First-principles data

Within r²SCAN+rVV10, C12H11ClN2O (P21) is found to have a mean Bader basin volume V_Bader of C of 10.0 Å^3, a mean Bader basin volume V_Bader of H of 5.9 Å^3, a mean Bader basin volume V_Bader of O of 16.6 Å^3, a mean Bader basin volume V_Bader of N of 14.0 Å^3 and a mean Bader basin volume V_Bader of Cl of 29.7 Å^3.